DFT results

compound	symmetry	system	method	remark	result
C18H15IO2S	P21, monoclinic	-	r²SCAN+rVV10	-	average QTAIM atomic volume of C 10.0 Å³; average QTAIM atomic volume of H 6.6 Å³; average QTAIM atomic volume of O 15.5 Å³; average QTAIM atomic volume of S 26.3 Å³; average QTAIM atomic volume of I 45.6 Å³
BiMgMnO6	P-1	-	DFT-r2SCAN	-	avg. on-site spring constant k of Bi 383 N/m; avg. on-site spring constant k of Mg 115 N/m; avg. on-site spring constant k of Mn 403 N/m; avg. on-site spring constant k of O 191 N/m
LaSc2O4	Fd-3m	-	DFT-r2SCAN	-	average QTAIM atomic volume of La 22.2 Å³; average QTAIM atomic volume of Sc 9.2 Å³; average QTAIM atomic volume of O 14.9 Å³
Au2InAlS2Se2	C2	-2% biaxial strain in the (010) plane	DFT-PBEsol	doubtful: two programs disagree under PBEsol	calculated minimum vertical band gap 1.735 eV
Ba2GeSe4	Ama2	-	r²SCAN+rVV10 shifted to the HSE06 gap	-	n_a(589 nm) 2.50; refractive index n_b at 589 nm 2.44; real part of the refractive index for E ∥ c at 589 nm 2.53
Ho5Au2Bi	I4/mcm	-	DFT-r2SCAN	-	number of 6p electrons per bismuth atom in filled states 3.8; bismuth 6p band centre (filled states only, Fermi level at zero) -2.96 eV
FePt3Cd2	P4/mmm	-	DFT-r2SCAN	-	total magnetic moment per atom 0.64 μB/atom
Rb2Na2CeSe4	C2/m	-	r²SCAN+rVV10	-	calculated minimum direct energy gap 1.03 eV
Sc3GaO6 (scandium gallium oxide)	R-3, rhombohedral	-	DFT-r2SCAN	-	orientation-averaged linear expansion coefficient α(300 K) 6.8 ppm/°C; mean coefficient of linear thermal expansion from 300 to 1000 K 8.3 ppm/°C; α_L (full QHA, 300 K) 7.0 ppm/°C; Gruneisen constant at 300 K 1.37; thermal pressure coefficient at 300 K 3.8 MPa/K; relative volume increase due to zero-point motion 0.76 % of volume
KAg2RuBr8 (potassium silver ruthenium bromide)	P-1, triclinic	recoil-free γ-ray resonance absorption by ruthenium-99	r²SCAN+rVV10	-	δ_IS (Ru, rel. to Ru metal) -0.51 mm/s; Ru quadrupole coupling constant 1.24 mm/s; principal component of the electric field gradient at the ruthenium site 16.0 ×10²¹ V/m²; asymmetry parameter of the electric field gradient at Ru 0.48
Os2OCl8	C2/m, monoclinic	recoil-free γ-ray resonance absorption by osmium-189	r²SCAN+rVV10	-	osmium isomer shift δ_IS (rel. to Ir-189 source) 0.11 mm/s
intermetallic W3Al5	Pmmm, orthorhombic	lattice fixed to that of Nb3Al5	DFT-PBEsol	-	DOS within ~0.2 eV of E_F 0.693 states/eV per atom